Simulation summary

Formula & Symmetry & Method & Remark & Total spin moment [μB per formula unit] \\
\hline
cubic Ir$_3$Ge$_7$ & Im$\bar{3}$m, cubic & r2SCAN & - & 0.00 \\
Co3Ag2Cu2 & I4mm & PBEsol & another spin order may be lower & 4.73 \\
Rb2CuTlF6 & Fm-3m & r2SCAN & other calculations of this phase find no net moment & 0.52 \\
trigonal PtY$_2$I$_2$ & P$\bar{3}$m1, trigonal & r2SCAN+rVV10 & - & 0.00 \\
cubic TiNi$_2$O$_4$ & Fd$\bar{3}$m, cubic & LAK & - & 3.99 \\
HfFeNi6 & P4/mmm & OFR2 & another spin order may be lower & 4.85 \\
cubic NiO & Fm$\bar{3}$m, cubic & PBE & not the ground state & 1.54 \\
orthorhombic CuNa$_2$Sb & Cmcm, orthorhombic & r2SCAN & - & 0.00 \\
tetragonal Al$_3$Ni$_2$Si & I4/mmm, tetragonal & r2SCAN & - & 0.00 \\
monoclinic OsGe$_2$ & C2/m, monoclinic & LDA & - & 0.00 \\
Tm3B5O12 & Pmna & PBEsol & 4f moments left out & 0.00 \\
orthorhombic InCo$_2$Y & Pmma, orthorhombic & HISS & other calculations of this phase find no net moment & 3.64 \\
KMg2BiSe & Cmcm & r2SCAN+rVV10 & - & 0.00 \\
Ti6Ge & P-6m2 & r2SCAN & - & 0.00 \\
monoclinic AgNa$_2$I$_4$ & C2/m, monoclinic & r2SCAN & - & 0.00 \\
La4RhAl & F-43m & r2SCAN & - & 0.64 \\
rhombohedral Al$_2$C$_3$N$_6$ & R$\bar{3}$c, rhombohedral & r2SCAN+rVV10 & - & 0.00 \\
C15 HfFe2 & Fd-3m & PBEsol & - & 3.05 \\
orthorhombic CuLiKPO$_4$ & P2$_1$2$_1$2, orthorhombic & HSE06 & - & 0.00 \\
CaCu5-type LaNi5 & P6/mmm & revTPSS & - & 1.52 \\
monoclinic IrNiO$_4$ & P2/c, monoclinic & r2SCAN & the magnetic order is undecided & 0.00 \\
tetragonal PuOF & P4/nmm, tetragonal & PBEsol+SOC & other calculations of this phase find no net moment & 4.68 \\
D022-Ga$_3$Ti & - & r2SCAN & - & 0.00 \\
hexagonal PdCaSb & P6$_3$/mmc, hexagonal & r2SCAN & - & 0.00 \\